Calculated properties

DFT-HSE06 gives diffusion of O-site N via O vacancies in MgO (rock-salt, +1 charge state) (remark: this method missed its lab check) a 3D migration barrier of 2.46 eV.

DFT-HSE06 predicts that Be hopping between interstitial positions in GaAs (zinc-blende, +2 charge state) has a 3D migration barrier of 0.74 eV.

DFT-HSE06 gives Zr hopping between interstitial positions in SiC (3C, +4 charge state) (remark: In r2SCAN a form with the displaced host atom further from the guest, or the host further rearranged, lies up to 0.5 eV below the lowest compact form; this method missed its lab check) a 3D migration barrier of 2.85 eV.